Simulation summary

| formula | symmetry | functional | energy of the lowest direct exciton by G0W0 and the Bethe-Salpeter equation [eV] | calculated binding energy of the exciton that the optical gap counts [eV] |
|---|---|---|---|---|
| Na3Ag3W2O6F6 | R-3 | G0W0 with the Bethe-Salpeter equation (from r2SCAN) | 3.37 | 1.20 |
| calcite-type aluminium orthoborate | No. 167 | G0W0 with the Bethe-Salpeter equation (from r2SCAN) | 8.24 | 1.33 |